Simulation summary

compound; symmetry; method; result
CsCl-type rubidium hydride; -; r²SCAN+rVV10; "volume of the conventional unit cell 44.04 Å³; number of atoms in the cell 2"
GeSSe; P21/m; rev-vdW-DF2; "volume of the conventional unit cell (6 atoms) 130.5 Å³; volume per atom 21.75 Å³"
Lu3Mg2Ga2TaO12; I41/a; r²SCAN; "volume of the conventional unit cell 1894 Å³; number of formula units Z 8"
Sr4Se3; R-3m; r²SCAN+D3(BJ); volume of the conventional unit cell (hexagonal axes, 21 atoms) 720.0 Å³
Sc2AgZn; Pmma; r²SCAN; volume of the conventional unit cell (8 atoms) 153.7 Å³
SrAlPdGe2; I-4m2; GGA-PBEsol; volume of the conventional unit cell (Z = 2) 194.2 Å³
lead zirconate titanate 50/50; Imm2; PET-OMat-S+D3(BJ) (machine-learned potential); "volume of the conventional unit cell 270.9 Å³; number of atoms in the cell 20; volume per atom 13.55 Å³"
silver lanthanum double tungstate; C2/m; r²SCAN; "volume of the conventional unit cell 663.4 Å³; number of atoms in the cell 48; volume per atom 13.82 Å³"
Fr2Na3I2Br3; C2/m; HSE; "volume of the conventional unit cell 806.4 Å³; number of atoms in the cell 20"
Ba2Hf2N3F3; P-4m2; PET-MAD-S 1.6+D3(BJ) (machine-learned potential); volume of the conventional unit cell (Z = 1) 153.5 Å³
BaCdMnZn2As2O2; I4mm; SevenNet-0 (machine-learned potential); "volume of the conventional unit cell (18 atoms) 336.8 Å³; volume per atom 18.71 Å³"
CsAuS3; C2/c; HSE; volume of the conventional unit cell (20 atoms) 658.0 Å³
GaAl2As3; Cmcm; GGA-PBE; "volume of the conventional unit cell 551.1 Å³; number of formula units Z 4"
Nb10SeO3; Amm2; HSE06+D3(BJ); volume of the conventional unit cell (Z = 2) 429.4 Å³
NaCl-type potassium hydride; -; GGA-PBE; "volume of the conventional unit cell (Z = 4) 181.8 Å³; volume per atom 22.72 Å³"
Ga4P2AsSb; Pmm2; HSE; "volume of the conventional unit cell 183.7 Å³; number of formula units Z 1"